Computed values

Q: What does DFT (r2SCAN) give for Hf (space group P63/mmc)?
A: The strongest Raman line is 55 cm-1.

Q: What does DFT (r2SCAN) give for the magnesium cadmium zinc telluride Mg2CdZn2Te5 (space group I-4m2)?
A: The lattice thermal conductivity in its best direction at 300 K by the Boltzmann equation in r2SCAN is 7.14 W/(m K) and the rise in the lattice thermal conductivity in r2SCAN at 300 K with one isotope of each element is 2.89 %.

Task: estimate the DFT (r2SCAN) result for Ca2SBr2 (space group R-3m).
Answer: shear modulus 10 GPa and Young's modulus 25 GPa

Q: What does r²SCAN+rVV10 with HSE06 band edges give for a substitutional nitrogen impurity at the sulfur site (NS) in 2H-SnS2 (space group P-3m1) (remark: further charges may be stable)?
A: The emission width at 300 K (hole capture at charge -1) is 0.42 eV.

Q: What does hybrid DFT (HSE06) give for the chromium boride CrB3 (space group R-3m) (constrained to the WB3 lattice) (remark: doubtful: the average over energy may be far from the value at the Fermi level itself, and can even change the other way)?
A: The density of states within about 0.2 eV of the Fermi level is 0.154 states/eV per atom.

Q: What does r²SCAN + spin-orbit coupling give for holes in BeSiAsP (space group I212121)?
A: The highest power factor over relaxation time (with a coefficient of at least 100 microvolt per K, 300 K) is 11 ×10¹⁰ W/(m K² s).

Q: What does r²SCAN+rVV10 with HSE06 band edges give for a substitutional oxygen impurity at the phosphorus site (OP) in CdInPSe (space group R3m)?
A: The transition level above valence band (+1/0) is 1.23 eV and the transition level below conduction band (+1/0) is 0.13 eV.

Task: estimate the r²SCAN+U result for the nickel gold oxide NiAuO2 (space group R-3m).
Answer: resistivity times mean free path along worst axis 15.9 ×10⁻¹⁶ Ω m² and spin polarisation of current 65 %

Q: What does DFT (r2SCAN) give for NpO2(IO3) (space group Pna21)?
A: The bulk modulus is 33 GPa.

Task: estimate the TPSS result for a substitutional silicon impurity at the antimony site (SiSb) in palladium nickel antimonide PdNiSb (space group F-43m) (1/8 substitution) (remark: doubtful: it includes the strain energy of another functional's geometry).
Answer: substitution energy 0.49 eV

Q: What does DFT (PBEsol) give for the Ta-Rh compound TaRh3 (space group P63/mmc) (constrained to the WRh3 lattice)?
A: The lowest optical phonon at the zone centre (negative if imaginary) is 112.0 cm⁻¹.

Task: estimate the DFT (PBEsol) result for the chromium palladium arsenide CrPd5As (space group P4/mmm) (remark: not the ground state).
Answer: volume 15.1 Å³/atom

Task: estimate the r²SCAN shifted to the HSE06 gap result for Ba7H12At2 (space group P-6).
Answer: refractive index at 589 nm (across c) 2.13 and refractive index at 589 nm (along c) 2.11

Task: estimate the rMS-RPBEl result for the Pt-Pd-Au compound PtPd2Au (space group P4/mmm).
Answer: formation energy -0.05 eV/atom

In the lab, ZnS (zincblende, F-43m) shows a surface electron affinity of 3.9 eV.
Q: What does DFT (r2SCAN) give for the (11-20) facet of 4H-ZnS (outermost layer ZnS, subsurface ZnS, from the bulk band edges)?
A: The surface electron affinity is 3.58 eV.

Task: estimate the DFT (r2SCAN) result for the tantalum vanadium germanide TaVGe4 (space group C2/m).
Answer: reflectance (450 nm) 54 %, reflectance (550 nm) 54 %, reflectance (633 nm) 52 % and reflectance (650 nm) 53 %